Simulation summary

Dy3Pd2In3 (space group P-62m) was studied in r2SCAN+rVV10, where its width of the hyperbolic energy window equals 0.00 eV, its C* equals 6, its L* equals 76.9, its a* (redness/greenness) equals 3, its CIELAB yellow-blue coordinate b* equals 5 and its lowest principal plasma energy equals 2.97 eV.

Ti3C2Sb (space group P63/mmc) was studied in r²SCAN, where its width of the hyperbolic energy window equals 0.00 eV, its C* equals 10, its L* equals 72, its a* (redness/greenness) equals 10, its CIELAB yellow-blue coordinate b* equals 1 and its lowest principal plasma energy equals 2.76 eV.

Within r²SCAN, Hf2ZnS4 (space group P-3m1, #164) is found to have a width of the hyperbolic energy window of 0.19 eV, a C* of 20, a L* of 43, an a* (redness/greenness) of 11, a CIELAB yellow-blue coordinate b* of -17 and a lowest principal plasma energy of 1.95 eV.

Within r²SCAN, Zn4RuPr2 (space group P4/nmm, #129) is found to have a width of the hyperbolic energy window of 0.00 eV, a C* of 1, a L* of 80, an a* (redness/greenness) of 1, a CIELAB yellow-blue coordinate b* of 1 and a lowest principal plasma energy of 2.31 eV.

TaAs (space group P-6m2, #187) was studied in r2SCAN+rVV10, where its width of the hyperbolic energy window equals 0.00 eV, its C* equals 4, its L* equals 76, its a* (redness/greenness) equals 0.00, its CIELAB yellow-blue coordinate b* equals 4 and its lowest principal plasma energy equals 1.68 eV.

AlSc2Si2 (space group P4/mbm, #127) was studied in r2SCAN+rVV10, where its width of the hyperbolic energy window equals 0.00 eV, its C* equals 3, its L* equals 78, its a* (redness/greenness) equals -1, its CIELAB yellow-blue coordinate b* equals -3 and its lowest principal plasma energy equals 3.34 eV.

Within r²SCAN, VMnS3 (space group P21/m, #11) is found to have a width of the hyperbolic energy window of 0.00 eV, a C* of 3, a L* of 64, an a* (redness/greenness) of 3, a CIELAB yellow-blue coordinate b* of -2 and a lowest principal plasma energy of 0.69 eV.